Computed values

Y₂Al₂Ge₃ in C2/m, monoclinic, (101̄) surface plane by r²SCAN => work function Φ 3.72 eV
face-centered cubic Al(111)/B3 AlSb(111)B, fit 3 by r2SCAN+rVV10 with HSE06 band edges (remark: this method failed a lab check: a barrier's change between two metals on one substrate) => Schottky barrier height for electrons 1.17 eV, Schottky barrier height for holes 0.386 eV
4H-SiC, missing Si atom adjacent to substitutional B on the Si site (v_Si–B_Si) by HSE06 (remark: B_Si–v_Si(0) can rearrange into a lower defect; B_Si–v_Si can rearrange into a lower defect) => M_tot (q = 0) 1 Bohr magnetons
CaMn₂Ge₂ in I4/mmm, tetragonal by r²SCAN => modulus of rigidity 48.0 GPa, modulus of elasticity in tension 116 GPa, lateral contraction ratio ν 0.21, crystal density 5.19 g/cm^3, K 66.5 GPa, universal elastic anisotropy index 0.20
RuC₄O₄ in Ibam, orthorhombic, holes in the valence band by r2SCAN+SOC => 300 K Seebeck coefficient when doped to 1e+18 carriers per cubic centimeter 678 μV/K, 300 K Seebeck coefficient when doped to 1e+19 carriers per cubic centimeter 480 μV/K, 300 K Seebeck coefficient when doped to 1e+20 carriers per cubic centimeter 282 μV/K, 300 K Seebeck coefficient when doped to 1e+21 carriers per cubic centimeter 91 μV/K
hexagonal Li₂O₂ in P6₃/mmc, hexagonal by r²SCAN => mh* (ab plane) 4.3 m_0, hole effective mass along [001] 3.0 m_0
NaMgBN2 in I-4m2 by LDA => computed Eg^dir 2.733 eV
In₂Pa₂S₅ in Cmce, orthorhombic by r2SCAN+rVV10 => ρ × λ (worst axis) 411 ×10⁻¹⁶ Ω m², spin polarization P of the electric current 100 %
amorphous Si95Ba5 oxide by r2SCAN+rVV10 (remark: a learned potential made the glass) => mass per unit volume 2.481 g/cm^3, modulus of elasticity in tension 69.8 GPa, mean cation coordination number 4.18, average nearest-neighbor bond length 1.729 Å, energy of formation from the elements -2.99 eV per atom
Ca₂Cu₂HfS₅ in C2/m, monoclinic by r²SCAN => average vibrational frequency of the calcium atoms 151 cm⁻¹, average vibrational frequency of the copper atoms 122 cm⁻¹, average vibrational frequency of the hafnium atoms 102 cm⁻¹, average vibrational frequency of the sulfur atoms 245 cm⁻¹
BaCu2Zn2 in C2/c by r²SCAN => average volume of barium atoms by Bader partitioning 28.4 Å3, average volume of copper atoms by Bader partitioning 18.4 Å3, average volume of zinc atoms by Bader partitioning 20.4 Å3
FrRbAg2Te2 in P-3m1 by r2SCAN+SOC => spin-splitting energy ΔE (VB) 0.00 meV, valence-band linear Rashba/Dresselhaus spin-splitting coefficient 0.00 eV Å, conduction-band spin splitting Δc 0.00 meV, conduction-band spin-splitting constant α 0.00 eV Å
Nb₂₄Al₂₇Co in R3̄m, rhombohedral by r2SCAN+SOC => DOS near EF (about ±0.4 eV) 0.540 states/eV per atom
InNb₂O₆ in C2/m, monoclinic by r²SCAN => C46 8.8 GPa
CaZnGa in Pnma, orthorhombic by r²SCAN => Fermi-level DOS projected onto Ca 3d orbitals (per eV per Ca atom) 0.45, Fermi-level DOS projected onto Zn 3d orbitals (per eV per Zn atom) 0.014, Fermi-level DOS projected onto Ga 4s orbitals (per eV per Ga atom) 0.022, Fermi-level DOS projected onto Ga 4p orbitals (per eV per Ga atom) 0.70
Zr₅Si₃/ZnSe(001) metal-semiconductor junction by r2SCAN with HSE06 band edges (remark: this method failed a lab check: a barrier's change between two contacts on one III–V crystal; this method failed a lab check: a barrier's change between two nitrides or other such compounds on Si or Ge) => Schottky barrier height for electrons 0.857 eV, Schottky barrier height for holes 1.43 eV
PdTeO₄ in C2/c, monoclinic by r²SCAN => atomic volume 16.4 Å3/atom
Cu₄ZnW₅O₂₀ in P1, triclinic by r2SCAN+U => magnetization M 0.00 μB per atom
Rb₂NpI₅Cl in I4mm, tetragonal by r2SCAN+rVV10 => hull distance 27 meV per atom, cohesive energy per atom 3.25 eV per atom, crystal density 4.68 g/cm^3
ordered Hf₀.₂Zr₀.₈SeTe in P3m1, trigonal, uniaxial [11̄00] strain of +3% by rev-vdW-DF2 => atomic volume 28.0 Å3/atom
La₃Au₄Al₇ in C2/m, monoclinic by r²SCAN => modulus of rigidity 50.8 GPa, modulus of elasticity in tension 129 GPa, lateral contraction ratio ν 0.27, crystal density 7.98 g/cm^3, K 92.2 GPa, universal elastic anisotropy index 0.21
amorphous LaAlO3, P on Al's site, mean over sites, Fermi level at the valence band's top, against black P and fcc Al by r²SCAN (remark: the same calculation in HSE06 failed its lab check; a learned potential made the glass) => formation energy in charge state +2 -1.99 eV, formation energy in charge state +1 1.78 eV, formation energy in charge state 0 3.67 eV, formation energy in charge state -1 7.69 eV
RbGe in I4₁/acd, tetragonal by strained cells' levels (r2SCAN, without spin-orbit coupling) => DP constant for holes 0.9 eV
a-Se-Ge-S-Te (21 at.% Ge, 20 at.% S and 12 at.% Te, balance Se) by r2SCAN+rVV10 (remark: a learned potential made the glass) => vibrational specific heat (harmonic, T = 500 K) 0.328 J g⁻¹ K⁻¹, vibrational specific heat (harmonic, T = 600 K) 0.330 J g⁻¹ K⁻¹
Ca₂NiRh₃Sn₄ in P4̄m2, tetragonal by r²SCAN => E_form -0.56 eV per atom
RbTiCdAs₂ in Pbcm, orthorhombic by r²SCAN => atomic volume 24.8 Å3/atom
SrAl3Ge3 in R-3 by r²SCAN => average volume of strontium atoms by Bader partitioning 20.5 Å3, average volume of aluminum atoms by Bader partitioning 9.8 Å3, average volume of germanium atoms by Bader partitioning 40.0 Å3
P63/mmc NbSe2(0001) on P6/mmm ZrB2(10-11) by r2SCAN+rVV10 => work of interfacial separation 1.59 J m-2, shortest distance across the interface 2.10 Å, contact potential difference (CPD) 1.59 eV
LiLa₂SbO₆ in P2₁/c, monoclinic, at a temperature of 300 K by r²SCAN => median mean free path of heat-carrying phonons 29 nm, median velocity of the phonons responsible for heat conduction 2.7 km/s, median heat-carrier lifetime 8.0 ps
Ba₅In₄Te₄S₇ in Imm2, orthorhombic by r2SCAN+rVV10 => 1D u_rms(Ba) at 298 K 0.117 Å, 1D u_rms(In) at 298 K 0.117 Å, 1D u_rms(Te) at 298 K 0.126 Å, 1D u_rms(S) at 298 K 0.119 Å
CeMgZn2 in Fm-3m by r²SCAN => reflectance at 450 nm 44 %, reflectance at 550 nm 55 %, reflectance at 633 nm 63 %, reflectance at 650 nm 64 %
CaIrAs in P2₁3, cubic by r²SCAN => E_form -0.85 eV per atom